Simulation summary

Q: What does r2SCAN give for SnZnK2Te4 [#121]?
A: The net magnetic moment is 0.00 μB/formula unit.